DFT results

We ran PBE+U on the rubidium magnesium iron fluoride Rb₄MgFe₃F₁₂ (space group C222, no. 21) and found that its volume of the unit cell (40 atoms) is 599.2 Å³.

When the tin carbide Sn₃C₅ (space group P4̄3m, no. 215) is calculated with DFT (PBEsol), the volume of the unit cell is 102.0 Å³ and the number of atoms in the cell is 8.

We ran AM05 on intermetallic BaRh₃Cd₂ (space group P6/mmm, no. 191) and found that its volume of the unit cell (6 atoms) is 119.8 Å³ and its volume per atom is 19.97 Å³.

When the barium manganese antimonide BaMn₂Sb₂ (space group I4/mmm, no. 139) is calculated with vdW-DF-cx, the volume of the unit cell (Z = 2) is 257.1 Å³ and the volume per atom is 25.71 Å³.

We ran MACE-MPA-0 (machine-learned potential) on intermetallic PuSn (space group Fm3̄m, no. 225) (remark: not the ground state) and found that its volume of the unit cell (Z = 4) is 256.2 Å³ and its volume per atom is 32.02 Å³.

When the barium strontium tin oxide Ba₂SrSnO (space group P4/mmm, no. 123) is calculated with SCAN+rVV10, the volume of the unit cell is 152.2 Å³, the number of formula units Z is 1 and the volume per atom is 30.44 Å³.

When AlSeI (space group Pca2₁, no. 29) is calculated with r2SCAN+rVV10, the volume of the unit cell is 389.3 Å³, the number of formula units Z is 4 and the volume per atom is 32.44 Å³.

We ran GAM on Cu2HgIn2Se5 (space group Cm) and found that its volume of the unit cell is 564.9 Å³ and its number of formula units Z is 2.